compound  symmetry  system  method  volume [Å³/atom]
monoclinic Ga3Ag2Y2  C2/m  -  PET-OMat-S (machine-learned potential)  20.6
rhombohedral ZrMnY2S6  R3  parallel (FM) spin order  r2SCAN  23.0
orthorhombic ordered Mg0.2Hg0.4Zn0.4Te  C2221  -  r2SCAN  32.3
rhombohedral Cu6Ir  R-3m  -  PBEsol  11.9
cubic RuMnNb2  Fm-3m  -  r2SCAN  15.0
tetragonal Ga3Re  P42/mnm  -  r2SCAN  18.4
tetragonal ZnTi  P4/mmm  -  r2SCAN  15.3
VPd5Cu2  I4/mmm  -  r2SCAN  13.9
Nb3InN  Cmcm  -  HSE06  15.8
trigonal IrLiK2H6  P-3m1  -  r2SCAN  14.0
Sc2Cu4Be3  Fmmm  -  r2SCAN  12.5
monoclinic CrCuRbTeSeS  P21/m  -  r2SCAN  24.7
Mn2NbV3O12  Pm  -  r²SCAN+U  11.7
tetragonal Mn2K3Br2Cl5  I4/mmm  -  r²SCAN+U+rVV10  27.2
monoclinic Pd5Rh2La4  P2/m  -  r2SCAN  21.9
trigonal ordered Ga0.875Al0.125Te0.125Se0.875  P3m1  +0.5% [1-100] uniaxial strain  rev-vdW-DF2  25.8